First-principles data

With a learned potential (on structures that it relaxed and DFT didn't), we obtain for Na<sub>4</sub>O<sub>12</sub>Si<sub>3</sub>Zr<sub>2</sub> (R-3c, #167) (ion: Na, by: vacancy, directions: 1) a diffusion barrier of sodium vacancies along the easiest route, computed with a machine-learning force field (MLFF) of 0.13 eV.